formula & space group & case & theory & work function [eV] \\
\hline
MgAl3SnN5 & I-4 & (100) surface & r²SCAN & 5.17 \\
FeRe2B(10-13) surface & P6_3/mmc, hexagonal & - & r²SCAN & 4.90 \\
NiCr2Se4 & C2/m & (100) surface, ending in half a plane of Ni over Se & r²SCAN & 5.11 \\
Zn4AuPt2(010) surface & Cmmm, orthorhombic & AuZn2 termination above Pt & r²SCAN & 4.83 \\
Ta4O(100) surface & C2/m, monoclinic & - & GGA-PBEsol & 4.13 \\
Bi8Se3 & R-3m & (01-12) surface, ending in half a plane of Se over Bi & r²SCAN+rVV10 & 4.21 \\
Rh5ZrY4(215) surface & P4/mmm, tetragonal & - & r²SCAN & 3.13 \\
Bi4Ba10O3(101) surface & I4/mmm, tetragonal & half a plane of BaO termination above Ba and Bi & r²SCAN+rVV10 & 2.07 \\